Calculated properties

formula & functional & spin moment per V atom [μB] \\
\hline
cubic Laves phase HfV2 & DFT (LDA) & 0.00 \\
rock-salt VO & vdW-DF-cx & 1.69 \\